Computed values

DFT (r2SCAN) run on K4Nb2Si8O23 [P-1] finished: shear modulus = 37.9 GPa, Young's modulus = 91.5 GPa, Poisson ratio = 0.21, density = 2.90 g/cm³, hydrostatic bulk modulus = 50.2 GPa, universal anisotropy index = 0.51
r2SCAN+rVV10 run on antimony selenide [P21/c] finished: mean phonon frequency (Sb) = 111 cm-1, mean phonon frequency (Se) = 127 cm-1
r2SCAN+rVV10 run on Ca2In5Bi5 [C2/m] finished: mean Bader basin volume (Ca) = 15.9 Å³, mean Bader basin volume (In) = 29.4 Å³, mean Bader basin volume (Bi) = 36.7 Å³
DFT (r2SCAN) run on SrBeNpN3 [P21/m], Np-237 Mossbauer data finished: isomer shift against NpAl2 (Np) = -30 mm/s
DFT (r2SCAN) run on LaMg3In2 [C2/m] finished: interband ε2 (0.5 eV) = 80, interband ε2 (0.75 eV) = 50, interband ε2 (1 eV) = 40, interband ε2 (1.25 eV) = 36, interband ε2 (1.5 eV) = 38, interband ε2 (2 eV) = 28
HLE17 run on chromium sulfide chloride [P3m1] finished: largest spin moment on one atom = 3.376 μB
DFT (r2SCAN) run on TiAlSi [Cmcm] finished: shear modulus = 99 GPa, Young's modulus = 236 GPa
DFT (r2SCAN) run on Nd2NCl3 [Pbcn] finished: electron Frohlich coupling = 3.23, electron polaron binding = 119 meV, electron polaron mass = 1.9 m_e, mean longitudinal polar phonon = 35 meV
dielectric-dependent PBE0 run on amorphous Si0.6Hf0.4O1.71N0.19 gate dielectric on Si3Ge (remark: a learned potential made the glass; this method failed its lab check) finished: calculated insulator gap = 7.166 eV
r2SCAN with spin–orbit coupling run on FeNi8Pt2 [C2/m] finished: magnetic anisotropy constant = 1.51 MJ/m³, magnetic anisotropy field = 4.3 T, magnetic hardness parameter = 1.56, bound on the energy product = 155 kJ/m³, spin magnetisation = 0.88 T
PET-OMat-S+D3(BJ) (machine-learned potential) run on BiSbSe3 [Pmn21] finished: bulk modulus = 33 GPa
DFT (r2SCAN) run on Ir5Al [Cmmm], platinum-for-iridium substitution (Pt_Ir) (site 1 of 3), on 1 of 30 sublattice sites finished: substitution energy = -0.24 eV
r2SCAN+U run on MnNb2O6 [Pbcn] finished: rms displacement along one axis at 298 K (Mn) = 0.079 Å, rms displacement along one axis at 298 K (Nb) = 0.063 Å, rms displacement along one axis at 298 K (O) = 0.080 Å
r2SCAN+U run on TlMnVF6 [C2] finished: mean electron mass = 36.00 m_e
DFT (r2SCAN) run on Mg2MnRh5B2 [P4/mbm] finished: volume = 12.8 Å³/atom
MVS run on diniobium nitride [P42/mnm] finished: calculated band gap = 0.00 eV; vs observed: Nb2N (phase not stated): band gap 0 eV (a metal, no gap)
hybrid DFT (HSE06) run on AsCu3 [Pm-3m], under 3 GPa finished: lowest optical phonon at the zone centre (negative if imaginary) = 126.3 cm⁻¹
hybrid DFT (HSE06) run on Zn2GeSiN4 [P21], cobalt-for-zinc substitution (Co_Zn), Wyck. 2a, frac. coords. 0.08 0 0.37 finished: transition level above valence band (+1/0) = 0.64 eV, transition level below conduction band (+1/0) = 3.51 eV
optB88-vdW run on RuNi2Cu2Al5, (110) surface slab, around 8 Å in thickness, indices relative to the ordered structure's axes, outermost Al exchanged for Pt finished: density of states within about 0.2 eV of the Fermi level = 0.628 states/eV per atom
DFT-PBEsol run on Ti3Al3Si2C4 [P-3m1] finished: lowest optical phonon at the zone centre (negative if imaginary) = 39.02 cm⁻¹
DFT (r2SCAN) run on Sc8C3OS3 [R-3m] finished: bulk modulus = 126 GPa
DFT (r2SCAN) run on Mg5Y3 [Cmmm], zinc-for-magnesium substitution (Zn_Mg) (site 3 of 3), on 1 of 20 sublattice sites finished: substitution energy = -0.41 eV
hybrid DFT (HSE06) run on KZn4AsP2 [R-3m] finished: calculated band gap = 1.19 eV
MACE-MPA-0 (machine-learned potential) run on Ni3PtSi8 [Pm-3m] finished: bulk modulus = 145 GPa